Simulation summary

Within r2SCAN+U, cubic V<sub>2</sub>Sc<sub>2</sub>O<sub>7</sub> (Fd-3m) is found to have a ρ<sub>calc</sub> of 4.43 g/cc and an E<sub>hull</sub> (compound itself excluded from the hull) of 56 meV per atom.
Within GGA-PBEsol, CrMnAl2 (P4/mmm) is found to have a ρ<sub>calc</sub> of 5.176 g/cc, a mean distance to the closest neighbouring atom of 2.608 Å, a unit cell dimension a of 2.650 Å, a lattice constant c of 7.349 Å and a mean bond length between the Cr site and its 12 nearest neighbours of 2.654 Å.
Within r²SCAN, orthorhombic FeMn<sub>3</sub>Sc<sub>2</sub> (Cmcm) is found to have a ρ<sub>calc</sub> of 5.38 g/cc, an E<sub>hull</sub> (compound itself excluded from the hull) of 70 meV per atom, a cohesive energy (E<sub>coh</sub>) of 3.81 eV atom⁻¹ and a N(E<sub>F</sub>) of 0.53 per eV per atom.
Within GGA-PBEsol, tetragonal Sn<sub>2</sub>Mn<sub>2</sub>La (I4/mmm) is found to have a ρ<sub>calc</sub> of 7.314 g/cc, a mean distance to the closest neighbouring atom of 2.784 Å, a unit cell dimension a of 4.394 Å, a lattice constant c of 11.44 Å and a mean bond length between the La site and its 16 nearest neighbours of 3.511 Å.
tetragonal InRh<sub>2</sub>Nb<sub>2</sub> (I4/mmm) was studied in r²SCAN, where its ρ<sub>calc</sub> equals 9.991 g/cc, its mean distance to the closest neighbouring atom equals 2.722 Å, its unit cell dimension a equals 3.229 Å, its lattice constant c equals 16.15 Å and its mean bond length between the Nb site and its 14 nearest neighbours equals 2.963 Å.
In the lab, FeF2 (rutile, P42/mnm) shows a density of 4.28 g/cm³. FeF2 (Pbcn) was studied in r2SCAN+U, where its ρ<sub>calc</sub> equals 4.25 g/cc.
triclinic Cs<sub>4</sub>Hf<sub>3</sub>O<sub>9</sub> (P-1) was studied in r²SCAN, where its ρ<sub>calc</sub> equals 6.34 g/cc, its E<sub>hull</sub> (compound itself excluded from the hull) equals 73 meV per atom and its cohesive energy (E<sub>coh</sub>) equals 5.64 eV atom⁻¹.
InAl2N3 (Cmc21) was studied in r²SCAN, where its ρ<sub>calc</sub> equals 4.92 g/cc, its E<sub>hull</sub> (compound itself excluded from the hull) equals 8 meV per atom and its cohesive energy (E<sub>coh</sub>) equals 5.10 eV atom⁻¹.